1. IrPdZn$_2$S$_5$ (No. 1): r2SCAN+rVV10 unit cell volume (72 atoms) 1305 Å³
2. NiIr$_2$Fe (No. 123): RPBE (remark: not the ground state) unit cell volume (Z = 1) 52.84 Å³
3. NiRbAsO$_4$ (No. 148): r2SCAN+U unit cell volume (hexagonal axes, Z = 6) 648.9 Å³
4. Pt$_2$MoZr$_3$Si$_3$ (No. 38): GGA-PBEsol unit cell volume (Z = 2) 291.5 Å³
5. Zn$_3$HgSSe$_3$ (No. 8): GGA-PBEsol unit cell volume (16 atoms) 368.5 Å³
6. Ga$_4$SeS$_2$Te$_3$ (No. 8): PBE+D3(BJ) unit cell volume 469.8 Å³, number of formula units Z 2, volume per atom 23.49 Å³
7. Cu2ZnTiS4 (I-4): PET-MAD-S 1.6 (machine-learned potential) unit cell volume (16 atoms) 301.3 Å³
8. MoWRe2S4Te4 (Cm): rVV10 unit cell volume 539.3 Å³, number of formula units Z 2
9. Bi$_2$AlIn (No. 59): GGA-PBEsol unit cell volume 216.5 Å³, number of formula units Z 2
10. MnPtSnO6 (P42nm): r2SCAN+U unit cell volume 193.7 Å³, number of atoms in the cell 18, volume per atom 10.76 Å³
11. Cu$_6$B$_{12}$O$_{25}$ (No. 5): r2SCANh unit cell volume (86 atoms) 738.7 Å³
12. MoH2F8 (C2): r2SCAN+rVV10 unit cell volume (Z = 2) 271.3 Å³, volume per atom 12.33 Å³
13. ordered In$_{0.5}$Ga$_{0.5}$N (No. 156): PET-MAD-S 1.6 (machine-learned potential) unit cell volume 53.77 Å³, number of atoms in the cell 4, volume per atom 13.44 Å³
14. ordered Hg$_{0.25}$Zn$_{0.75}$Se (No. 215): r2SCAN meta-GGA unit cell volume (8 atoms) 194.3 Å³
15. Na3SbSe4 (I-42m): PET-OMAD-S (machine-learned potential) unit cell volume 522.5 Å³, number of atoms in the cell 16
16. AlIn$_2$YN$_4$ (No. 139): GGA-PBE unit cell volume (16 atoms) 200.3 Å³